Simulation summary

DyY3N4 (Pm-3m) | DFT-r2SCAN (remark: 4f levels left out) | formation energy relative to the convex hull: 0.0 meV/atom | crystal density: 6.88 g/cc
HfTaW (Imma) | DFT-r2SCAN | shear modulus μ: 65.1 GPa | Young's modulus: 176 GPa | Poisson's ratio (μ): 0.35 | crystal density: 15.9 g/cc | hydrostatic bulk modulus: 195 GPa | A_U: 0.13
beta-B2O3 (Cmc21) | MACE-MPA-0 (machine-learned potential) | formation energy per atom: -2.53 eV per atom [experimental value: B2O3 (phase not stated): formation enthalpy -1273 kJ/mol (298 K)]
Ca2C4N4SeS3 (P1) | DFT-r2SCAN (remark: doubtful: the cell and its end members may not have kept one structure) | enthalpy of mixing ΔH_mix from the C2/c end members CaC2N2S2 and CaC2N2Se2: 1.879 meV/atom
GaSb channel with a Zn0.8Al0.2O1.1 dielectric | dielectric-dependent PBE0 (remark: a learned potential made the glass; this method failed its lab check) | calculated E_g (insulator): 3.922 eV
HgGa4Sb4Te (R3m), Sb vacancy, site 3a at 0 0 0.05, in the growth that favours it most | r²SCAN+rVV10 with HSE06 band edges (remark: further charges may be stable) | formation energy at the VBM for charge state +1: 1.87 eV | formation energy at the VBM for charge state 0: 1.75 eV | formation energy at the VBM for charge state -1: 1.85 eV | formation energy at the VBM for charge state -2: 2.50 eV | formation energy at the VBM for charge state -3: 3.46 eV
Ge2TeSe (R3m), Te vacancy defect | r²SCAN+rVV10 with HSE06 band edges | (0/-1) charge transition level above the VBM: 0.01 eV | (0/-1) charge transition level below the CBM: 0.44 eV | (-1/-2) charge transition level above the VBM: 0.04 eV | (-1/-2) charge transition level below the CBM: 0.41 eV
BiRhTe (P213) | DFT-r2SCAN | lattice thermal conductivity along the a axis at room temperature from the Boltzmann transport equation with r2SCAN: 9.60 W/(m K) | phonon thermal conductivity along b at room temperature from r²SCAN Boltzmann transport calculations: 9.60 W/(m K) | c-axis lattice thermal conductivity at room temperature from the Boltzmann transport equation with r2SCAN: 9.60 W/(m K) | r2SCAN BTE mean free path Λ_50 at 50% thermal conductivity accumulation at room temperature: 117.3 nm | direction-averaged phonon thermal conductivity of the isotopically pure crystal at room temperature from the Boltzmann transport equation with r2SCAN: 9.73 W/(m K) | Γ_4ph/Γ_total of heat-carrying phonons at room temperature (r2SCAN, BTE): 3.4 %
Pb2(BO3)Br (P321), free holes | r²SCAN with spin–orbit coupling | Seebeck coefficient (1e+18 cm⁻³ doping, 900 K): 787 μV K⁻¹ | Seebeck coefficient (1e+19 cm⁻³ doping, 900 K): 588 μV K⁻¹ | Seebeck coefficient (1e+20 cm⁻³ doping, 900 K): 391 μV K⁻¹ | Seebeck coefficient (1e+21 cm⁻³ doping, 900 K): 196 μV K⁻¹
BeZn3Se2Te2 (Pmm2) | DFT-r2SCAN | strong optical absorption onset E_onset at 10 μm⁻¹: 2.971 eV | reflectance R at λ = 589 nm: 24.66 % | real part of the complex refractive index at 589 nm: 2.971 | extinction coefficient at 589 nm: 0.053 | real part of the complex refractive index at 193 nm: 1.849 | extinction coefficient at 193 nm: 2.387
SrRu2O6 (P63/mcm), (10-10) surface, ending in half a plane of SrO2 over Ru, from the bulk band edges | DFT-r2SCAN | surface ionization potential: 5.97 eV
NiRh9Pt2 (P4/mmm) | DFT-r2SCAN | maximum ρλ over the transport axes: 6.76 ×10⁻¹⁶ Ω m² | degree of transport spin polarisation: -14 %
CaZrO3 (P4/mbm) | r²SCAN shifted to the HSE06 gap | static refractive index n(0): 1.99 | clamped-ion dielectric permittivity ε(∞): 3.94 | real part of the complex refractive index at 589 nm: 2.02 | Δn (long-wavelength limit): 0.017 | birefringence Δn at 589 nm: 0.016 | Abbe number: 37 [experimental value: CaZrO3 (orthorhombic perovskite, Pnma): refractive index 2.05 (at 589 nm, least principal value)]
TaFeRhZn (F-43m) | DFT-r2SCAN | magnitude of the Fe spin magnetic moment with spin-orbit coupling: 2.00 μB | magnitude of the Rh spin magnetic moment with spin-orbit coupling: 0.22 μB
RaCo2(PO4)2·H2O (C2) | r²SCAN+U | minimum H–O interatomic distance: 0.97 Å | minimum P–O interatomic distance: 1.53 Å | minimum Co–O interatomic distance: 2.02 Å | minimum Ra–O interatomic distance: 2.83 Å
pseudobrookite-type Ta3N5(011)–Re(0001) interface | r²SCAN+rVV10 (remark: this method failed its lab check) | interfacial cleavage energy: 2.31 J m-2 | work of adhesion (capped at twice the metal surface energy): 2.31 J m-2 | angle of contact: 106 °
Ru2CuAl (P4/mmm) | mBEEF | density of states N(E) averaged over approximately E_F ± 0.2 eV: 0.729 states/eV per atom | avg. Fermi velocity v_F: 4.023 10⁵ m/s
Rb3Sr2RuO6 (C2/m) | r²SCAN shifted to the HSE06 gap | threshold energy for direct absorption of 1 per micrometer: 3.12 eV | calculated E_onset − E_g: 0.08 eV | threshold energy for direct absorption of 10 per micrometer: 3.21 eV | direct optical absorption coefficient α at λ = 589 nm: 0.00 per μm | photovoltaic efficiency limit of a 0.5 μm film from direct optical transitions: 2.3 %
Zr6PtGa (Pm-3) | DFT-r2SCAN | occupation n_4d per Zr atom: 3.1 | barycentre of the filled part of the Zr 4d band referenced to the Fermi energy: -1.38 eV | occupation n_5d per Pt atom: 8.8 | barycentre of the filled part of the Pt 5d band referenced to the Fermi energy: -3.57 eV | occupation n_4s per Ga atom: 1.2 | barycentre of the filled part of the Ga 4s band referenced to the Fermi energy: -6.65 eV
La3NbO7 (Pnma) | r²SCAN shifted to the HSE06 gap | static refractive index n(0): 2.08 | clamped-ion dielectric permittivity ε(∞): 4.32 | real part of the complex refractive index at 589 nm: 2.13 | Δn (long-wavelength limit): 0.046 | birefringence Δn at 589 nm: 0.051 | Abbe number: 31
HfSe (I41md) | mBEEF | volume: 18.8 Å^3/atom
ScAgZnIn (F-43m) | DFT-r2SCAN | spectral reflectance R(λ) at 450 nm: 52 % | spectral reflectance R(λ) at 550 nm: 55 % | spectral reflectance R(λ) at 633 nm: 64 % | spectral reflectance R(λ) at 650 nm: 66 %
Sr4PdTi3O12 (P-1) | r²SCAN with spin–orbit coupling (remark: The undoped crystal's own electrons and holes change the coefficient by 10 μV/K or more up to 10¹⁹ per cm³ at 900 K, and the second set's often at heavier doping and lower temperature too. Those values hang on the gap, and on giving electrons and holes the same relaxation time. r2SCAN usually makes a gap too narrow) | undoped Seebeck coefficient at 600 K: -775 μV K⁻¹ | undoped Seebeck coefficient at 900 K: -526 μV K⁻¹
amorphous aluminum zirconium germanium oxide (Zr/(Al+Zr+Ge) = 0.32, Ge/(Al+Zr+Ge) = 0.31) | r²SCAN with HSE06's shift (remark: a learned potential made the glass) | calculated E_g (Tauc): 5.268 eV | RI at 633 nm: 1.851
Cs4Rb2SbP (P-6m2) | DFT-PBEsol | crystal density: 3.821 g/cc | average nearest-neighbor distance: 3.616 Å | lattice constant a: 6.149 Å | unit cell dimension c: 11.35 Å | mean bond length between the Rb site and its 3 nearest neighbours: 3.550 Å
MgSn4Te5 (R-3m), at 300 K | r²SCAN+rVV10 (remark: These force constants put the top of the spectrum at 202 cm⁻¹, where frozen waves give 222, so the fit is doubtful) | lattice thermal conductivity along the a axis: 1.0 W/(m K) | b-axis lattice thermal conductivity: 1.0 W/(m K) | LTC along the c-axis: 0.92 W/(m K)
CuAuZn3 (P21/m) | DFT-r2SCAN | unscreened Drude ħω_p: 7.14 eV | lowest bare plasma energy over all polarisations: 6.69 eV | lowest plasmon energy: 11.62 eV | localised surface plasmon Q factor (−ε_1/ε_2) for 633 nm light: 0.52 | solar absorptance at zero transmittance: 26 % | T_lum (film thickness 10 nm): 18 %
Li2PdO2 (Immm), Tm at the Pd position | r²SCAN with HSE06 band edges (remark: further charges may be stable) | number of unpaired electrons outside 4f shells in charge state +1: 0.00 | number of unpaired electrons outside 4f shells in charge state 0: 1
amorphous Te-Si (45 at.% Si, balance Te) | r²SCAN with HSE06's shift (remark: a learned potential made the glass; this method failed a lab check: Tauc gap, between like materials) | calculated E_g (Tauc): 1.168 eV
CsNaK2I4 (P2/m) | r²SCAN+rVV10 | harmonic mean of the directional hole effective masses: 1.048 m_0
MgPt4Cu3 (Pmma) | DFT-r2SCAN | real part of the dielectric function at 633 nm: -7.4 | ε_2 at 633 nm: 19
CdHgSSe (I-4m2) | Stillinger-Weber (force field) | bulk modulus: 58 GPa